DFT results

compound & symmetry & theory & calculated lowest direct bandgap including spin-orbit interaction [eV] \\
\hline
Ca$_2$SbBr & C2/c & r2SCAN+rVV10 & 1.22 \\